Computed values

| formula | symmetry | case | method | remark | result |
|---|---|---|---|---|---|
| Au2SnTe3 | Imm2 | - | r2SCAN+rVV10 | - | reflectance (450 nm) 36 %; reflectance (550 nm) 34 %; reflectance (633 nm) 34 %; reflectance (650 nm) 34 % |
| tetragonal AgYPd<sub>2</sub> | P4/mmm | - | PET-OMat-S (machine-learned potential) | - | lowest optical phonon at the zone centre (negative if imaginary) 99.94 cm⁻¹ |
| rhombohedral Ca<sub>4</sub>MgZn<sub>3</sub> | R-3m | - | r²SCAN | - | bulk modulus 33 GPa |
| tetragonal CuAgCdSnS<sub>4</sub> | I-4 | - | vdW-DF-cx | - | volume 22.7 Å³ per atom |
| monoclinic Na<sub>3</sub>Tm<sub>2</sub>ScO<sub>6</sub> | C2/m | - | r²SCAN | 4f levels left out | energy above hull 10 meV/atom; density 5.99 g/cm³ |
| orthorhombic Ba<sub>5</sub>SrMg<sub>6</sub> | Immm | - | r²SCAN | - | colour CIELAB (L*) 79; colour CIELAB (a*) -5; colour CIELAB (b*) 2; colour CIELAB (C*) 5 |
| trigonal W<sub>2</sub>MoSe<sub>4</sub>S<sub>2</sub> | P3m1 | - | r2SCAN+rVV10 | - | density 7.64 g/cm³ |
| orthorhombic Re<sub>2</sub>SiP<sub>2</sub> | Pbcn | - | r²SCAN | - | net moment 0.00 μB per atom |
| monoclinic PdAu<sub>6</sub>In<sub>2</sub> | C2/m | - | r²SCAN | - | permittivity at 633 nm (ε1) -12; permittivity at 633 nm (ε2) 11 |
| Ag2GaBS4 | I-4 | holes | r2SCAN with spin–orbit coupling | - | highest power factor over relaxation time (300 K) 20 ×10¹⁰ W/(m K² s); highest power factor over relaxation time (600 K) 48 ×10¹⁰ W/(m K² s); highest power factor over relaxation time (900 K) 60 ×10¹⁰ W/(m K² s) |
| P63/mmc Zr2InN(0001) on P4/nmm CaHBr(001) | - | - | r2SCAN+rVV10 | this method failed a lab check: work of separation | work of separation 0.65 J/m² |
| tetragonal Mn<sub>4</sub>CoPt<sub>15</sub> | P4/mmm | - | r²SCAN | - | states at the Fermi level per eV per atom of its element (Mn 3d) 0.20; states at the Fermi level per eV per atom of its element (Co 3d) 0.62; states at the Fermi level per eV per atom of its element (Pt 5d) 0.80 |